Calculated properties

triclinic Rb2CuCo3F12 (rubidium copper cobalt fluoride) (P-1, no. 2) was studied in r2SCAN+U, where its magnitude of CQ(Cu) equals 98.2 MHz and its highest ν_NQR(Cu) equals 50.2 MHz.
orthorhombic FeSe2F2 (Cmmm, no. 65) was studied in DFT-r2SCAN, where its AFM ordering temperature (TN) equals 224 K, its mean-field estimate of the ordering temperature equals 355 K, its θCW equals -281 K, its bandwidth of the spin-wave dispersion equals 48 meV, its spin-wave velocity vsw (maximum) equals 18 km s⁻¹ and its magnon velocity (minimum) equals 9.4 km s⁻¹.
monoclinic Cs2Li2NpS4 (cesium lithium neptunium sulfide) (C2/m, no. 12) was studied in r2SCAN+rVV10 shifted to the HSE06 gap, where its direct-transition absorption onset at α = 1 × 10⁴ cm⁻¹ equals 2.84 eV, its calculated onset energy in excess of the band gap Eg equals 0.14 eV, its direct-transition absorption onset at α = 10 × 10⁴ cm⁻¹ equals 3.64 eV, its direct-transition absorption coefficient α(589 nm) equals 0.00 per μm and its ideal solar cell efficiency for a 0.5 μm thick absorber with direct absorption only equals 5.0 %.
Within r2SCAN+U, cubic KMnF3 (remark: without LO-TO splitting) is found to have a maximum zone-center phonon frequency (no LO-TO splitting) of 418 cm⁻¹.
Within DFT-r2SCAN, tetragonal intermetallic MnRh4AuGa2 (P4/mmm, no. 123) is found to have a stiffness coefficient c11 of 301 GPa, a stiffness coefficient c12 of 121 GPa, a stiffness coefficient c13 of 176 GPa, a stiffness coefficient c33 of 256 GPa, a stiffness coefficient c44 of 100 GPa and a stiffness coefficient c66 of 47.0 GPa.
Within DFT-r2SCAN, Li7Si2B18 (Amm2) is found to have a reflectivity at 58.4 nm (TDDFT) of 13.6 %, a reflectivity at 30.4 nm (TDDFT) of 0.43 %, a TDDFT absorption depth at 58.4 nm of 15.1 nm and a TDDFT absorption depth at 30.4 nm of 85.8 nm.
Within DFT-r2SCAN, orthorhombic Ba2Ni3As4 (barium nickel arsenide) (Fmmm, no. 69) is found to have a V/N of 22.8 Å3/atom.
rutile IrO2 (110) covered by monoclinic Ni3Sn4 (100) was studied in r2SCAN+rVV10, where its separation work equals 1.97 J m-2, its shortest interatomic distance across the interface equals 1.94 angstrom and its contact potential Vc equals -1.46 eV.
rhombohedral intermetallic ScTa2Co9 (R-3m, no. 166) was studied in DFT-r2SCAN, where its electric field gradient (EFG) Vzz at scandium nuclei equals 2.77 ×10²¹ V/m², its scandium electric field gradient (EFG) asymmetry parameter equals 0.00, its magnitude of CQ(Sc) equals 14.7 MHz, its highest ν_NQR(Sc) equals 3.16 MHz, its electric field gradient (EFG) Vzz at tantalum nuclei equals 16.9 ×10²¹ V/m² and its tantalum electric field gradient (EFG) asymmetry parameter equals 0.00.
monoclinic intermetallic Ba8PdAu2 (C2/m, no. 12) was studied in DFT-r2SCAN, where its Ba 5d PDOS at EF (states/eV/Ba atom) equals 1.07, its Pd 4d PDOS at EF (states/eV/Pd atom) equals 0.053 and its Au 5d PDOS at EF (states/eV/Au atom) equals 0.035.
hexagonal La6CoTe2 (lanthanum cobalt telluride) (P-62m, no. 189) was studied in r2SCAN+rVV10, where its electronic DOS at the Fermi energy equals 0.77 per eV per atom.
layered perovskite Sr2RuO4 (external pressure of 10 GPa) was studied in AM05, where its density of states N(E) averaged over approximately EF ± 0.2 eV equals 0.444 states/eV per atom.